1. CaPt3P (space group I4mm): DFT-r2SCAN main component V_zz of the EFG tensor at Ca 1.21 ×10²¹ V/m², calcium electric field gradient (EFG) asymmetry parameter 0.00, absolute value of the nuclear quadrupole coupling constant of calcium 1.20 MHz, maximum calcium nuclear quadrupole resonance (NQR) frequency 0.257 MHz, main component V_zz of the EFG tensor at P -3.25 ×10²¹ V/m², phosphorus electric field gradient (EFG) asymmetry parameter 0.00
2. Li2CuRuF8 (space group Cmmm): r²SCAN+U main component V_zz of the EFG tensor at Li 0.023 ×10²¹ V/m², lithium electric field gradient (EFG) asymmetry parameter 0.37, absolute value of the nuclear quadrupole coupling constant of lithium 0.022 MHz, maximum lithium nuclear quadrupole resonance (NQR) frequency 0.011 MHz, main component V_zz of the EFG tensor at Cu 20.7 ×10²¹ V/m², copper electric field gradient (EFG) asymmetry parameter 0.25
3. TlNiAu2O6 (space group C2/c): r²SCAN+U main component V_zz of the EFG tensor at Tl -24.4 ×10²¹ V/m², thallium electric field gradient (EFG) asymmetry parameter 0.13, main component V_zz of the EFG tensor at Ni 2.64 ×10²¹ V/m², absolute value of the nuclear quadrupole coupling constant of nickel 10.3 MHz, maximum nickel nuclear quadrupole resonance (NQR) frequency 5.19 MHz
4. La4Sb2PSe (space group P2/m): r²SCAN+rVV10 main component V_zz of the EFG tensor at P -0.50 ×10²¹ V/m², phosphorus electric field gradient (EFG) asymmetry parameter 0.60, main component V_zz of the EFG tensor at Se -1.97 ×10²¹ V/m², selenium electric field gradient (EFG) asymmetry parameter 0.52
5. W2RuB2 (space group Immm): DFT-r2SCAN main component V_zz of the EFG tensor at B -0.42 ×10²¹ V/m², boron electric field gradient (EFG) asymmetry parameter 0.18, absolute value of the nuclear quadrupole coupling constant of boron 0.411 MHz, maximum boron nuclear quadrupole resonance (NQR) frequency 0.207 MHz
6. MoIr5Ga4 (space group P4/mmm): DFT-r2SCAN main component V_zz of the EFG tensor at Mo 2.94 ×10²¹ V/m², molybdenum electric field gradient (EFG) asymmetry parameter 0.00, absolute value of the nuclear quadrupole coupling constant of molybdenum 1.56 MHz, maximum molybdenum nuclear quadrupole resonance (NQR) frequency 0.469 MHz
7. RuGa2 (space group Fddd): DFT-r2SCAN main component V_zz of the EFG tensor at Ru -3.69 ×10²¹ V/m², ruthenium electric field gradient (EFG) asymmetry parameter 0.33, absolute value of the nuclear quadrupole coupling constant of ruthenium 41.0 MHz, maximum ruthenium nuclear quadrupole resonance (NQR) frequency 12.1 MHz, main component V_zz of the EFG tensor at Ga -7.17 ×10²¹ V/m², gallium electric field gradient (EFG) asymmetry parameter 0.12
8. CaIn6Bi2 (space group C2/m): r²SCAN+rVV10 main component V_zz of the EFG tensor at Ca 1.36 ×10²¹ V/m², calcium electric field gradient (EFG) asymmetry parameter 0.36, absolute value of the nuclear quadrupole coupling constant of calcium 1.34 MHz, maximum calcium nuclear quadrupole resonance (NQR) frequency 0.283 MHz, main component V_zz of the EFG tensor at Bi 35.7 ×10²¹ V/m², bismuth electric field gradient (EFG) asymmetry parameter 0.44
9. Sr2PtZrO6 (space group Fm-3m): DFT-r2SCAN main component V_zz of the EFG tensor at Sr 0.00 ×10²¹ V/m², main component V_zz of the EFG tensor at Pt 0.00 ×10²¹ V/m², main component V_zz of the EFG tensor at Zr 0.00 ×10²¹ V/m², main component V_zz of the EFG tensor at O 9.88 ×10²¹ V/m², oxygen electric field gradient (EFG) asymmetry parameter 0.00, absolute value of the nuclear quadrupole coupling constant of oxygen 6.11 MHz
10. C12H9Cl3N2Sn (space group P-1): r²SCAN+rVV10 main component V_zz of the EFG tensor at Sn -21.8 ×10²¹ V/m², tin electric field gradient (EFG) asymmetry parameter 0.03
11. TlAgRuF6 (space group C2): DFT-r2SCAN main component V_zz of the EFG tensor at Tl -2.63 ×10²¹ V/m², thallium electric field gradient (EFG) asymmetry parameter 0.58, main component V_zz of the EFG tensor at Ag -5.77 ×10²¹ V/m², silver electric field gradient (EFG) asymmetry parameter 0.92, main component V_zz of the EFG tensor at Ru 24.0 ×10²¹ V/m², ruthenium electric field gradient (EFG) asymmetry parameter 0.14
12. LaIr12B6 (space group R-3m): DFT-r2SCAN main component V_zz of the EFG tensor at La -10.3 ×10²¹ V/m², lanthanum electric field gradient (EFG) asymmetry parameter 0.00, absolute value of the nuclear quadrupole coupling constant of lanthanum 51.4 MHz, maximum lanthanum nuclear quadrupole resonance (NQR) frequency 11.0 MHz, boron electric field gradient (EFG) asymmetry parameter 0.87
13. CsRbGeO3 (space group C2/m): DFT-r2SCAN main component V_zz of the EFG tensor at Cs 4.03 ×10²¹ V/m², cesium electric field gradient (EFG) asymmetry parameter 0.38, absolute value of the nuclear quadrupole coupling constant of cesium 0.334 MHz, maximum cesium nuclear quadrupole resonance (NQR) frequency 0.071 MHz, main component V_zz of the EFG tensor at Rb -3.50 ×10²¹ V/m², rubidium electric field gradient (EFG) asymmetry parameter 0.20
14. Sr2La4As3O2 (space group I4/mmm): r²SCAN+rVV10 main component V_zz of the EFG tensor at Sr -9.46 ×10²¹ V/m², strontium electric field gradient (EFG) asymmetry parameter 0.00, absolute value of the nuclear quadrupole coupling constant of strontium 69.7 MHz, maximum strontium nuclear quadrupole resonance (NQR) frequency 11.6 MHz, main component V_zz of the EFG tensor at La -13.0 ×10²¹ V/m², lanthanum electric field gradient (EFG) asymmetry parameter 0.41
15. K2CdPo2 (space group Ibam): r²SCAN+rVV10 main component V_zz of the EFG tensor at Po -53.1 ×10²¹ V/m², polonium electric field gradient (EFG) asymmetry parameter 0.22
16. ZrTa5Mo6 (space group Immm): DFT-r2SCAN main component V_zz of the EFG tensor at Zr -1.15 ×10²¹ V/m², zirconium electric field gradient (EFG) asymmetry parameter 0.10, absolute value of the nuclear quadrupole coupling constant of zirconium 4.92 MHz, maximum zirconium nuclear quadrupole resonance (NQR) frequency 1.47 MHz